compound & space group & functional & current-weighted electron mean free path at 300 K [nm] & current spin polarization (majority spin positive) [%] \\
\hline
GaMnFe2 & P4/mmm & PBEsol & 6.1 & 54 \\